Q: What does Slack's formula on r2SCAN's elastic constants give for HgBeSe2 (I-42d)?
A: The phonon thermal conductivity at T = 300 K (Slack model) is 3.1 W/(m K).